Simulation summary

r2SCAN + spin-orbit coupling predicts that Zr2CuGe4 in #63 (remark: The undoped crystal's own electrons and holes change the coefficient by 10 μV/K or more up to 10²¹ per cm³ at 300 K, up to 10²¹ at 600 K and up to 10²¹ at 900 K, and the second set's often at heavier doping and lower temperature too. Those values hang on the overlap, and on giving electrons and holes the same relaxation time) has a σcc/τ at zero doping and T = 300 K of 280 ×10¹⁸ per Ω m s, a σcc/τ at zero doping and T = 600 K of 280 ×10¹⁸ per Ω m s and a σcc/τ at zero doping and T = 900 K of 270 ×10¹⁸ per Ω m s.
r2SCAN+rVV10 predicts that CoGaHfS5 in P-1 has a cell volume per atom of 19.0 A^3/atom.
DFT-r2SCAN gives Hf4C2AsP in P-6m2 a main component Vzz of the EFG tensor at P of -0.21 ×10²¹ V/m² and a (Vxx − Vyy)/Vzz at the P site of 0.00.
r2SCAN+rVV10 gives hexagonal Ta2GaC (0001) on a cubic PbTiO3 (100) substrate (remark: this method failed a lab check: work of separation) an interfacial work of separation of 3.17 J m⁻².
DFT-r2SCAN predicts that BaPtAg2 in R3m has a density of states at the Fermi level of 0.40 per eV per atom.
DFT-r2SCAN predicts that K4Cu3F10 in I4/mmm has a μ_0M_s of 0.15 T and a P(EF) of -100 %.
DFT-PBEsol gives CsRb2Ir3S6 in #8 ((001)-plane biaxial strain: -2%) a wavenumber of the lowest-lying optical phonon at the Brillouin zone centre (negative if imaginary) of 70.75 1/cm.
DFT-r2SCAN gives CuCoSnS4 in Imma (at 600 K) a lattice thermal conductivity κL of 3.5 W/(m K), an isotopically pure lattice thermal conductivity of 3.5 W/(m K), a phonon thermal conductivity κph in grains of size 100 nm of 2.2 W/(m K), a lattice contribution to the thermal diffusivity of 1.6 mm²/s, a constant-volume heat capacity of 2.25 MJ/(m³ K) and an anharmonic phonon linewidth as a percentage of phonon frequency (weighted by heat capacity) of 3.8.
r2SCAN+U gives ZnCo2SbO6 in P1 a distance to the convex hull of 97 meV/atom, a ρ of 6.26 g/cm^3 and a formation energy per atom including spin-orbit coupling of -1.439 eV/atom.
r2SCAN+rVV10 with HSE06 band edges predicts that Te_Hg in Hg2ZnTe3 in #9 (4a site at x = 0, y = 0.08, z = 0, growth conditions giving the lowest defect formation energy) has a defect formation energy at mid-gap of 1.60 eV.
r2SCAN+U predicts that Hg2PuF8 in #82 has a 5d orbital population per Hg atom (occupied states) of 9.9, a DOS-weighted average of E − E_VBM over occupied Hg 5d states of -3.93 eV, a 6d orbital population per Pu atom (occupied states) of 1.1, a DOS-weighted average of E − E_VBM over occupied Pu 6d states of -3.65 eV, a 5f orbital population per Pu atom (occupied states) of 4.5 and a DOS-weighted average of E − E_VBM over occupied Pu 5f states of -1.21 eV.
PET-OMat-S (machine-learned potential) gives CrPt in #123 (uniaxially strained by -3% along [001], zero transverse strain) a strain energy per atom of 14.62 meV/atom and a uniaxial tensile stress (negative in compression) of -12.23 GPa.